DFT results

RPBE predicts that Al2AsSb [P-4m2] has a unit cell volume (4 atoms) of 109.8 Å³.

DFT (r2SCAN) predicts that La3PtSi3 [Imm2] has a cell volume V (Z = 2) of 343.1 Å³.

r2SCAN+rVV10 predicts that Nb5Mo [Cmmm] has a volume of the unit cell of 208.9 Å³, a number of formula units Z of 2 and a volume per atom of 17.41 Å³.

r2SCAN+rVV10 gives InSn2Sb [R3m] a volume of the conventional unit cell (hexagonal axes) of 418.2 Å³ and a number of atoms in the cell of 12.

DFT-PBE gives BaPbZrHfO6 [P4mm] a volume of the conventional unit cell (10 atoms) of 148.1 Å³.

DFT (r2SCAN) predicts that Sr2CuO2Se [P4/mmm] has a conventional cell volume (Z = 1) of 106.4 Å³.

vdW-DF3-opt2 gives chromium(III) sulfate [R-3] a conventional cell volume (hexagonal axes, Z = 6) of 1257 Å³.

TM predicts that strontium pyroantimonate weberite has a volume of the unit cell of 604.3 Å³ and a number of formula units Z of 4.